r2SCAN+U+rVV10 gives SnMn$_{5}$Cl$_{12}$ (space group C2/m) an effective electron mass in the b direction of 1.4 mₑ and an electron effective mass along a of 1.4 mₑ. r2SCAN meta-GGA gives tellurium trioxide (space group Pnna) an electron m* (∥ c) of 0.40 mₑ, an electron effective mass along a of 0.45 mₑ and an effective electron mass in the b direction of 0.54 mₑ. r2SCAN+rVV10 gives ZrCuCsSe$_{3}$ (space group Cmcm) an electron effective mass along a of 0.25 mₑ, an effective electron mass in the b direction of 6.7 mₑ and an electron m* (∥ c) of 9.5 mₑ. r2SCAN+U gives orthorhombic perovskite CoGdO$_{3}$ an electron m* (∥ c) of 0.75 mₑ, an electron effective mass along a of 0.93 mₑ and an effective electron mass in the b direction of 4.8 mₑ. r2SCAN+rVV10 gives K2GeSeS2 (space group C2/m) an effective electron mass in the b direction of 0.70 mₑ, an electron m* at 11° relative to the a–b plane normal of 0.83 mₑ and an effective mass m$_{n}$* for electrons 11° away from the a axis of 2.1 mₑ. r2SCAN meta-GGA predicts that CaGaSbO5 (space group C2/c) has a conduction-band effective mass 15° off the bc-plane normal of 0.37 mₑ and an electron effective mass perpendicular to that direction of 0.36 mₑ. r2SCAN+rVV10 gives Au$_{2}$K$_{3}$RbAs$_{2}$ (space group Pm) an effective electron mass in the b direction of 0.16 mₑ, a conduction-band effective mass at 9° from [10$\bar{1}$] of 0.64 mₑ and a conduction-band effective mass at 7° from [101] of 0.85 mₑ. r2SCAN+rVV10 predicts that CdLiKSe$_{2}$ (space group P3m1) has an effective mass of electrons in the (001) plane of 0.17 mₑ and an electron m* (∥ c) of 0.28 mₑ. r2SCAN meta-GGA predicts that Na3CeHo2S6 (space group C2/m) has an effective electron mass in the b direction of 0.77 mₑ, a conduction-band effective mass 6° off the bc-plane normal of 0.79 mₑ and an electron effective mass in a direction tilted 6 degrees from the c axis of 0.85 mₑ. r2SCAN+rVV10 gives EuRbCl$_{3}$ (space group R3c) an effective mass of electrons in the (001) plane of 0.45 mₑ and an electron m* (∥ c) of 0.49 mₑ. r2SCAN meta-GGA predicts that MnLiKS$_{2}$ (space group I$\bar{4}$m2) has an effective mass of electrons in the (001) plane of 1.7 mₑ and an electron m* (∥ c) of 22 mₑ. r2SCAN+rVV10 gives C$_{10}$H$_{16}$Br$_{4}$Se (space group C2/c) a conduction-band effective mass 10° off the bc-plane normal of 16 mₑ and an electron effective mass in a direction tilted 10 degrees from the c axis of 45 mₑ. r2SCAN meta-GGA predicts that Ti$_{2}$Pb$_{2}$BaO$_{7}$ (space group R32) has an effective mass of electrons in the (001) plane of 1.2 mₑ and an electron m* (∥ c) of 26 mₑ. r2SCAN meta-GGA predicts that RuAg$_{3}$Cl$_{2}$F$_{6}$ (space group C2/m) has a conduction-band effective mass at 16° from [101] of 5.2 mₑ and an effective electron mass in the b direction of 12 mₑ. r2SCAN meta-GGA predicts that TiCr$_{2}$In$_{2}$S$_{6}$ (space group C2/m) has an effective electron mass in the b direction of 1.9 mₑ, a conduction-band effective mass at 2° from [101] of 2.6 mₑ and a conduction-band effective mass at 16° from [10$\bar{1}$] of 5.3 mₑ. r2SCAN+rVV10 predicts that AgLaBaS$_{3}$ (space group Pnma) has an effective electron mass in the b direction of 0.54 mₑ, an electron m* (∥ c) of 1.1 mₑ and an electron effective mass along a of 1.2 mₑ.